| Crystal | Symmetry | Functional | Result |
|---|---|---|---|
| Ba10(PO4)6S | P-3 | r2SCAN shifted to the HSE06 gap | absorption threshold for vertical transitions at α = 1 μm⁻¹ 4.71 eV; calculated absorption onset relative to the band gap 0.46 eV; absorption coefficient at 589 nm from direct transitions 0.00 per μm; theoretical maximum power conversion efficiency of a 0.5 μm thick solar cell from direct absorption 0.0 % |
| LaLiSiO4 | P2_1/c | r2SCAN shifted to the HSE06 gap | absorption threshold for vertical transitions at α = 1 μm⁻¹ 6.88 eV; calculated absorption onset relative to the band gap 0.51 eV; absorption threshold for vertical transitions at α = 10 μm⁻¹ 7.25 eV; absorption coefficient at 589 nm from direct transitions 0.00 per μm; theoretical maximum power conversion efficiency of a 0.5 μm thick solar cell from direct absorption 0.0 % |
| C12H14Cl4CuF2N2 | P2_1/c | r2SCAN+rVV10 shifted to the HSE06 gap | absorption threshold for vertical transitions at α = 1 μm⁻¹ 3.27 eV; calculated absorption onset relative to the band gap 0.50 eV; absorption threshold for vertical transitions at α = 10 μm⁻¹ 3.27 eV; absorption coefficient at 589 nm from direct transitions 0.00 per μm; theoretical maximum power conversion efficiency of a 0.5 μm thick solar cell from direct absorption 2.0 % |
| C7H6AgF3N2O2 | P-1 | r2SCAN+rVV10 shifted to the HSE06 gap | absorption threshold for vertical transitions at α = 1 μm⁻¹ 4.19 eV; calculated absorption onset relative to the band gap 0.10 eV; absorption threshold for vertical transitions at α = 10 μm⁻¹ 4.91 eV; absorption coefficient at 589 nm from direct transitions 0.00 per μm; theoretical maximum power conversion efficiency of a 0.5 μm thick solar cell from direct absorption 0.0 % |
| K3Fr2H5 | C2/m | r2SCAN+rVV10 shifted to the HSE06 gap | absorption threshold for vertical transitions at α = 1 μm⁻¹ 3.69 eV; calculated absorption onset relative to the band gap 0.07 eV; absorption threshold for vertical transitions at α = 10 μm⁻¹ 4.23 eV; absorption coefficient at 589 nm from direct transitions 0.00 per μm; theoretical maximum power conversion efficiency of a 0.5 μm thick solar cell from direct absorption 0.6 % |
| ZrAg3Br7 | Cm | r2SCAN+rVV10 shifted to the HSE06 gap | absorption threshold for vertical transitions at α = 1 μm⁻¹ 3.19 eV; calculated absorption onset relative to the band gap 0.23 eV; absorption threshold for vertical transitions at α = 10 μm⁻¹ 3.61 eV; absorption coefficient at 589 nm from direct transitions 0.00 per μm; theoretical maximum power conversion efficiency of a 0.5 μm thick solar cell from direct absorption 3.0 % |
| C16H15BrN2O | P-1 | r2SCAN+rVV10 shifted to the HSE06 gap | absorption threshold for vertical transitions at α = 1 μm⁻¹ 3.70 eV; calculated absorption onset relative to the band gap 0.08 eV; absorption threshold for vertical transitions at α = 10 μm⁻¹ 3.77 eV; absorption coefficient at 589 nm from direct transitions 0.00 per μm; theoretical maximum power conversion efficiency of a 0.5 μm thick solar cell from direct absorption 0.6 % |
| TaNaOCl4 | C2 | r2SCAN+rVV10 shifted to the HSE06 gap | absorption threshold for vertical transitions at α = 1 μm⁻¹ 4.23 eV; calculated absorption onset relative to the band gap 0.19 eV; absorption threshold for vertical transitions at α = 10 μm⁻¹ 4.38 eV; absorption coefficient at 589 nm from direct transitions 0.00 per μm; theoretical maximum power conversion efficiency of a 0.5 μm thick solar cell from direct absorption 0.0 % |
| TlSn2P3O12 | R-3c | r2SCAN shifted to the HSE06 gap | absorption threshold for vertical transitions at α = 1 μm⁻¹ 5.58 eV; calculated absorption onset relative to the band gap 0.54 eV; absorption threshold for vertical transitions at α = 10 μm⁻¹ 6.49 eV; absorption coefficient at 589 nm from direct transitions 0.00 per μm; theoretical maximum power conversion efficiency of a 0.5 μm thick solar cell from direct absorption 0.0 % |
| MnCaNaCl5 | C2/c | r2SCAN+U+rVV10 shifted to the HSE06 gap | absorption threshold for vertical transitions at α = 1 μm⁻¹ 5.86 eV; calculated absorption onset relative to the band gap 0.09 eV; absorption threshold for vertical transitions at α = 10 μm⁻¹ 6.59 eV; absorption coefficient at 589 nm from direct transitions 0.00 per μm; theoretical maximum power conversion efficiency of a 0.5 μm thick solar cell from direct absorption 0.0 % |
| FeLiSi2O6 | P2_1/c | r2SCAN+U shifted to the HSE06 gap | absorption threshold for vertical transitions at α = 1 μm⁻¹ 4.13 eV; calculated absorption onset relative to the band gap 0.07 eV; absorption threshold for vertical transitions at α = 10 μm⁻¹ 4.59 eV; absorption coefficient at 589 nm from direct transitions 0.00 per μm; theoretical maximum power conversion efficiency of a 0.5 μm thick solar cell from direct absorption 0.0 % |
| Mo2LuCsO8 | P-3m1 | r2SCAN shifted to the HSE06 gap | absorption threshold for vertical transitions at α = 1 μm⁻¹ 5.64 eV; calculated absorption onset relative to the band gap 0.06 eV; absorption threshold for vertical transitions at α = 10 μm⁻¹ 5.71 eV; absorption coefficient at 589 nm from direct transitions 0.00 per μm; theoretical maximum power conversion efficiency of a 0.5 μm thick solar cell from direct absorption 0.0 % |
| Al2BaO4 | P6_322 | r2SCAN shifted to the HSE06 gap | absorption threshold for vertical transitions at α = 1 μm⁻¹ 6.46 eV; calculated absorption onset relative to the band gap 0.85 eV; absorption threshold for vertical transitions at α = 10 μm⁻¹ 7.02 eV; absorption coefficient at 589 nm from direct transitions 0.00 per μm; theoretical maximum power conversion efficiency of a 0.5 μm thick solar cell from direct absorption 0.0 % |
| Ti2Na5F13 | C2/m | r2SCAN shifted to the HSE06 gap | absorption threshold for vertical transitions at α = 1 μm⁻¹ 6.37 eV; calculated absorption onset relative to the band gap 0.13 eV; absorption threshold for vertical transitions at α = 10 μm⁻¹ 6.92 eV; absorption coefficient at 589 nm from direct transitions 0.00 per μm; theoretical maximum power conversion efficiency of a 0.5 μm thick solar cell from direct absorption 0.0 % |
| C6H10CdCl4N2 | P21/c | r2SCAN+rVV10 shifted to the HSE06 gap | absorption threshold for vertical transitions at α = 1 μm⁻¹ 5.27 eV; calculated absorption onset relative to the band gap 0.35 eV; absorption threshold for vertical transitions at α = 10 μm⁻¹ 5.53 eV; absorption coefficient at 589 nm from direct transitions 0.00 per μm; theoretical maximum power conversion efficiency of a 0.5 μm thick solar cell from direct absorption 0.0 % |
| PuLiNaO3 | P2_1/m | r2SCAN shifted to the HSE06 gap | absorption threshold for vertical transitions at α = 1 μm⁻¹ 2.83 eV; calculated absorption onset relative to the band gap 0.20 eV; absorption threshold for vertical transitions at α = 10 μm⁻¹ 2.86 eV; absorption coefficient at 589 nm from direct transitions 0.00 per μm; theoretical maximum power conversion efficiency of a 0.5 μm thick solar cell from direct absorption 6.1 % |